DFT results

Ni2CaSiP (I4mm) | r²SCAN | E above hull 25 meV atom⁻¹ | atomization energy per atom 4.70 eV atom⁻¹ | electronic DOS g(E_F) 0.57 per eV per atom | band-structure Sommerfeld coefficient γ_band 6.70 mJ/(mol K²) | density 4.94 g cm⁻³
InZn4Sr5 (P4/mmm) | r²SCAN | E above hull 51 meV atom⁻¹ | atomization energy per atom 1.96 eV atom⁻¹ | electronic DOS g(E_F) 0.67 per eV per atom | band-structure Sommerfeld coefficient γ_band 15.8 mJ/(mol K²) | density 4.49 g cm⁻³
AuCu4La2Si3 (P-4m2) | r²SCAN | E above hull 70 meV atom⁻¹ | atomization energy per atom 4.61 eV atom⁻¹ | electronic DOS g(E_F) 0.36 per eV per atom | band-structure Sommerfeld coefficient γ_band 8.5 mJ/(mol K²) | density 7.64 g cm⁻³ | formation enthalpy with spin-orbit coupling -0.528 eV atom⁻¹
Ir3ZrY2 (P63/mmc) | r²SCAN | E above hull 0.0 meV atom⁻¹ | atomization energy per atom 6.81 eV atom⁻¹ | electronic DOS g(E_F) 0.48 per eV per atom | band-structure Sommerfeld coefficient γ_band 6.78 mJ/(mol K²) | density 12.05 g cm⁻³ | formation enthalpy with spin-orbit coupling -0.916 eV atom⁻¹